Calculated properties

r2SCAN with spin–orbit coupling gives B3 Ni1 Ti1 (Cmcm) an orbital magnetic moment of nickel with spins along the b axis of 0.006 μB and an orbital contribution to the Ni magnetic moment with spins oriented along the a axis of 0.002 μB.
r2SCAN with spin–orbit coupling gives Mn1 Pd9 Ti2 (P4/mmm) an orbital moment per Ti atom (M ∥ c) of 0.003 μB and an orbital contribution to the Ti magnetic moment with spins oriented along the a axis of 0.001 μB.
r2SCAN with spin–orbit coupling predicts that Mn2Pd2PtAu2 (C2/m) has an orbital magnetic moment of palladium with spins along the b axis of 0.010 μB.
r2SCAN with spin–orbit coupling gives A-site-ordered perovskite LaCu3Fe4O12 an orbital contribution to the Fe magnetic moment with spins oriented along the a axis of 0.015 μB.
r2SCAN with spin–orbit coupling gives Hf4 Mn1 Pd1 (P4/mmm) an orbital moment per Mn atom (M ∥ c) of -0.069 μB, an orbital moment per Pd atom (M ∥ c) of -0.001 μB and an orbital contribution to the Pd magnetic moment with spins oriented along the a axis of 0.005 μB.
r2SCAN with spin–orbit coupling predicts that Co2 Cu1 Sc2 (P4/mbm) has an orbital moment per Sc atom (M ∥ c) of -0.003 μB, an orbital moment per Co atom (M ∥ c) of 0.048 μB, an orbital contribution to the Sc magnetic moment with spins oriented along the a axis of -0.003 μB and an orbital contribution to the Co magnetic moment with spins oriented along the a axis of 0.055 μB.
r2SCAN with spin–orbit coupling gives Se2 Sn1 V1 (P6_3/mmc) an orbital contribution to the V magnetic moment with spins oriented along the a axis of -0.009 μB.
r2SCAN with spin–orbit coupling predicts that 4H-barium manganite (P6_3/mmc) has an orbital contribution to the Mn magnetic moment with spins oriented along the a axis of -0.014 μB.
r2SCAN with spin–orbit coupling gives Ag1 Cr4 Ga1 Se8 (F-43m) an orbital contribution to the Ag magnetic moment with spins oriented along the a axis of 0.004 μB and an orbital contribution to the Cr magnetic moment with spins oriented along the a axis of -0.005 μB.
r2SCAN with spin–orbit coupling gives Co1 P1 Zr4 (P4/mcc) an orbital contribution to the Zr magnetic moment with spins oriented along the a axis of -0.002 μB and an orbital contribution to the Co magnetic moment with spins oriented along the a axis of 0.019 μB.
r2SCAN with spin–orbit coupling predicts that Co1 Mn1 Ni14 (Amm2) has an orbital magnetic moment of cobalt with spins along the b axis of 0.074 μB.
r2SCAN with spin–orbit coupling predicts that Cr1 Mn2 Pt1 (P4/mmm) has an orbital moment per Cr atom (M ∥ c) of 0.007 μB and an orbital contribution to the Cr magnetic moment with spins oriented along the a axis of -0.001 μB.